The point defect Hf_In in bixbyite In2O3 was studied in DFT-HSE06 (remark: shallow levels aren't counted), where its only stable charge equals 1 e.